Calculations on CaAl2Se4 in I422 with G₀W₀@r2SCAN yield a calculated G₀W₀ quasiparticle gap to which the spectrum is aligned of 4.53 eV and a calculated Eg^G₀W₀ of 4.53 eV.